DFT results

Pb5SnS2Te4 in Pm, -3.6% biaxial strain in the (100) plane; r2SCAN; wavenumber of the lowest-lying optical phonon at the Brillouin zone centre (negative if imaginary): 31.97 1/cm
S2SnTe2Zr in P3m1; LDA; wavenumber of the lowest-lying optical phonon at the Brillouin zone centre (negative if imaginary): 23.63 1/cm
Cs2F6RbRh in R-3, +1.5% [11-20]/[0001] shear strain; r2SCAN (remark: doubtful: this method may have relaxed the cell to another structure than the given one); wavenumber of the lowest-lying optical phonon at the Brillouin zone centre (negative if imaginary): 24.06 1/cm; average ε∞: 2.410
Sc2RuMg2 in I4/mmm; PBEsol; wavenumber of the lowest-lying optical phonon at the Brillouin zone centre (negative if imaginary): 117.9 1/cm
CSiY3 in Pm-3m; r2SCAN; wavenumber of the lowest-lying optical phonon at the Brillouin zone centre (negative if imaginary): 122.5 1/cm
Cu2GaLa in R-3m; r2SCAN; wavenumber of the lowest-lying optical phonon at the Brillouin zone centre (negative if imaginary): 70.85 1/cm
GdKTe2 in R-3m, uniaxially strained by +1.6% along [0001]; PET-OMat-S (machine-learned potential); wavenumber of the lowest-lying optical phonon at the Brillouin zone centre (negative if imaginary): 82.10 1/cm
Hg4ZnS3Se2 in R3m; PET-OMAD-S (machine-learned potential); wavenumber of the lowest-lying optical phonon at the Brillouin zone centre (negative if imaginary): 16.64 1/cm
Mg2Cd2STe3 in Cm, at 0.5 GPa; r2SCAN; wavenumber of the lowest-lying optical phonon at the Brillouin zone centre (negative if imaginary): 33.30 1/cm; average ε∞: 5.769; polarization-averaged long-wavelength refractive index: 2.402
AlIrRuTa in Pmmm; MACE-MPA-0 (machine-learned potential); wavenumber of the lowest-lying optical phonon at the Brillouin zone centre (negative if imaginary): 83.98 1/cm
CoN2Si in P6_3/mmc; r2SCAN; wavenumber of the lowest-lying optical phonon at the Brillouin zone centre (negative if imaginary): 103.2 1/cm
Cl6GeK2Zn in R3, biaxially strained by +1.5% in the (10-10) plane; PBEsol; wavenumber of the lowest-lying optical phonon at the Brillouin zone centre (negative if imaginary): 33.02 1/cm